Computed values

crystal & symmetry & case & theory & density of states within about 0.4 eV of the Fermi energy [states/eV per atom] \\
\hline
Ba4Mg3 & Cmmm & Al substituting for Mg, 1 in 12 & DFT (PBEsol) & 1.262 \\
Sc5Pt4Sn & P4/mmm & Hf substituting for Sc (site 3 of 3), 1 in 20 & OFR2 & 0.654 \\